| crystal | symmetry | method | computed band gap [eV] |
|---|---|---|---|
| ScIn2GaO6 | R3, No. 146 | r2SCANh | 3.58 |